First-principles data

| crystal | space group | case | functional | enthalpy of solution of Hg substituting for V [eV] | enthalpy of solution of Hg substituting for V at the solubility limit [eV] | change in supercell volume on replacing one vanadium atom with mercury [Å3] | Hg–vacancy binding energy for Hg on the V site [eV] |
|---|---|---|---|---|---|---|---|
| V₂C | #164 | dilute Hg impurity | r2SCAN | 3.97 | 3.97 | 7.4 | 1.96 |